orthorhombic copper silver sulfide in Pnma, no. 62 | r2SCAN+SOC (remark: The undoped crystal's own electrons and holes change the coefficient by 10 μV/K or more up to 10¹⁸ per cm³ at 600 K and up to 10¹⁹ at 900 K, and the second set's often at heavier doping and lower temperature too. Those values, of which some even have their sign reversed, hang on the gap, and on giving electrons and holes the same relaxation time. r2SCAN usually makes a gap too narrow) | undoped electrical conductivity over relaxation time at 300 K 7.9e-06 ×10¹⁸ per Ω m s | undoped electrical conductivity over relaxation time at 600 K 0.015 ×10¹⁸ per Ω m s | undoped electrical conductivity over relaxation time at 900 K 0.26 ×10¹⁸ per Ω m s
cubic EuNi$_2$ in Fd-3m, no. 227 | r2SCAN meta-GGA | plasma frequency 3.08 eV | RMS Fermi velocity 2.18 ×10⁵ m/s | resistivity–mean free path product (ρλ) 12.4 ×10⁻¹⁶ Ω m² | degree of transport spin polarisation 12 %
trigonal CsRe(PO$_4$)$_2$ in P-3, no. 147 | r2SCAN meta-GGA | absolute value of the spin moment μ$_S$ at the Re site (SOC included) 0.89 μ_B
rhombohedral InGeSe in R-3m, no. 166 | r2SCAN meta-GGA | formation energy per atom -0.45 eV/atom
trigonal FeCo$_4$Ga in P3m1, no. 156 | r2SCAN meta-GGA | atomic volume 11.4 Å3/atom
tetragonal V$_2$MoSi in P4$_2$/mmc, no. 131 | r2SCAN+SOC | atomic volume 13.4 Å3/atom
triclinic barium hexafluoroantimonate in P-1, no. 2, substitutional Ge impurity at the Sb site, optimal growth conditions for forming the defect | r2SCAN+rVV10 with HSE06 band edges (remark: further charges may be stable) | defect formation energy at the valence band maximum (q = -1) 4.60 eV
rhombohedral CaMn$_3$Cl$_8$ in R-3m, no. 166 | r2SCAN+U+rVV10 | Néel point 6.3 K | mean-field estimate of the ordering temperature 12 K | θ$_{CW}$ 8.8 K | bandwidth of spin-wave excitations 2.3 meV | maximum magnon velocity 0.16 km s⁻¹ | min. magnon speed 0.11 km s⁻¹
orthorhombic YbRhB$_4$ in Pbam, no. 55 | r2SCAN meta-GGA | electron occupation of the 5d subshell per ytterbium atom 1.9 | E$_F$-referenced center of mass of the occupied Yb 5d partial DOS -5.26 eV | electron occupation of the 4f subshell per ytterbium atom 13.6 | E$_F$-referenced center of mass of the occupied Yb 4f partial DOS -0.43 eV | electron occupation of the 4d subshell per rhodium atom 7.9 | E$_F$-referenced center of mass of the occupied Rh 4d partial DOS -3.88 eV
orthorhombic SrLaSn$_2$ in Pmc2$_1$, no. 26 | r2SCAN meta-GGA | D(E$_F$) 0.62 per eV per atom
tetragonal La$_3$O in I4/mmm, no. 139, nonmagnetic calculation | r2SCAN meta-GGA | formation energy per atom -1.48 eV/atom
Hg2As3Br in C2/c, Br vacancy, in the growth that favours it most | r2SCAN+rVV10 with HSE06 band edges | defect formation energy at the valence band maximum (q = +1) -0.37 eV | defect formation energy at the valence band maximum (q = 0) 1.08 eV
tetragonal NdBi$_2$O$_4$I in P4/mmm, no. 123, Bi on the Nd site, optimal growth conditions for forming the defect | r2SCAN with HSE06 band edges (remark: further charges may be stable) | defect formation energy at the valence band maximum (q = +2) -0.35 eV | defect formation energy at the valence band maximum (q = +1) -0.13 eV | defect formation energy at the valence band maximum (q = 0) 0.11 eV
Pd10CdIn in C2/m | HSE06 hybrid DFT (remark: doubtful) | D(E) averaged from about 0.4 eV below to about 0.4 eV above E$_F$ 0.578 states/eV per atom
trigonal Na-Li-Ce-Bi compound NaLi2CeBi2 in P-3m1 | r2SCAN+rVV10 | absolute value of the spin moment μ$_S$ at the Ce site (SOC included) 1.08 μ_B
In2Ga3AlSb6 in P3m1 | PET-MAD-S 1.6 (machine-learned potential) | lowest zone-centre optic mode frequency (negative when imaginary) 25.31 cm⁻¹ | isotropic average of the lattice thermal conductivity tensor at 300 K 11.31 W/mK | lattice thermal conductivity κ$_⊥$ (normal to c) at 300 K 13.15 W/mK | lattice thermal conductivity κ$_L$ along c at 300 K 7.645 W/mK | lattice thermal conductivity (κ$_{xx}$ + κ$_{yy}$ + κ$_{zz}$)/3 at 300 K with one isotope per element 11.44 W/mK